Calculated properties

intermetallic IrPt3Zn4 (I4/mmm) | DFT (r2SCAN) | unit cell volume: 222.6 Å³ | number of formula units Z: 2
Ti3MoGa2 (P4/mmm) | DFT (r2SCAN) | unit cell volume: 94.44 Å³ | number of atoms in the cell: 6 | volume per atom: 15.74 Å³
copper indium gallium sulfide Cu2InGaS4 (I-42m) | DFT (r2SCAN) | unit cell volume (16 atoms): 317.2 Å³
intermetallic MnZn (Fd-3m) | DFT (r2SCAN) | unit cell volume (16 atoms): 222.6 Å³